First-principles data

ZrSiSe (P4/nmm)
functional: r2SCAN
unit cell volume (Z = 2): 111.7 Å³
volume per atom: 18.61 Å³